| Crystal | Space group | Theory | Volume of the conventional unit cell (Z = 1) [Å³] |
|---|---|---|---|
| tetragonal intermetallic Ti3Fe4Ga | P4/mmm, No. 123 | TM | 98.62 |